According to r2SCAN+rVV10, MgGaAt5 (P21/m) has a calculated E<sub>g</sub>^dir of 1.63 eV. At the HSE06 hybrid DFT level, yttrium titanium tantalate (YTiTaO<sub>6</sub>) (P-31c, trigonal) shows a calculated E<sub>g</sub>^dir of 5.12 eV, a calculated E<sub>g</sub> (with SOC) of 5.08 eV and a calculated lowest direct bandgap including spin-orbit interaction of 5.12 eV.